Calculations on LiScSn in P4/nmm with the RPA on a second structure type (on r2SCAN's orbitals) yield a RPA-calculated relative energy E_rel of the C1_b (half-Heusler) structure of 138 meV per atom and a magnitude of the RPA total-energy difference relative to the half-Heusler phase of 138 meV per atom.